r²SCAN+rVV10 predicts that PbCdInCl₅ (C2/c) has an average volume of lead atoms by Bader partitioning of 24.4 Å3, an average volume of cadmium atoms by Bader partitioning of 20.1 Å3, an average volume of indium atoms by Bader partitioning of 32.6 Å3 and an average volume of chlorine atoms by Bader partitioning of 34.2 Å3.